{"formula": "orthorhombic Hf1 O4 Sn1", "sg": "Cmmm, #65", "xc": "rSCAN", "cell volume (Z = 2) [Å³]": 147.5, "volume per atom [Å³]": 12.29}